* LaNiBi in F-43m: r2SCAN cell volume per atom 25.1 Å^3/atom